## BrI₅Tl₆ [No. 12]
r2SCAN+rVV10 shifted to the HSE06 gap results
refractive index at 589 nm in a direction 37° from the a axis: 2.55
refractive index (589 nm, 17° from c): 2.56
nb(589 nm): 2.57